Simulation summary

C16H8Cl2Cu2N4O2 in P-1 / r²SCAN+rVV10 / electron density of states mass 5.7 m_e / effective density of conduction states at 300 K 3.5e+20 per cm³ / distance to the next conduction band 1.28 eV / hole mass 11 m_e / hole density of states mass 8.5 m_e / effective density of valence states at 300 K 6.2e+20 per cm³